triclinic LiEuP3O9 (P-1, no. 2)
functional: r2SCAN+U
average spin moment per Eu atom including induced moments: 7 Bohr magnetons

tetragonal manganese gallium selenide (MnGa2Se4) (P-42m, no. 111)
functional: r2SCAN+rVV10
average spin moment per Mn atom including induced moments: 5 Bohr magnetons

orthorhombic silver nickel fluoride (Ag2NiF4) (Pbam, no. 55)
functional: r2SCAN+U
average spin moment per Ni atom including induced moments: 2 Bohr magnetons

Li4FeCrO6 (P1)
functional: r2SCAN+U
average spin moment per Fe atom including induced moments: 4 Bohr magnetons
average spin moment per Cr atom including induced moments: 2 Bohr magnetons

orthorhombic strontium magnesium manganese selenide (SrMg2MnSe4) (Cmcm, no. 63)
functional: r2SCAN
average spin moment per Mn atom including induced moments: 4.89 Bohr magnetons

Na6FeCl8 (Fm-3m)
functional: r2SCAN+U
average spin moment per Fe atom including induced moments: 4 Bohr magnetons

monoclinic C4H8MnN2O6 (C2/c, no. 15)
functional: r2SCAN+U+rVV10
average spin moment per Mn atom including induced moments: 5 Bohr magnetons

tetragonal strontium iron zirconium oxide (Sr2FeZrO6) (P4/mmm, no. 123)
functional: r2SCAN
average spin moment per Fe atom including induced moments: 3.94 Bohr magnetons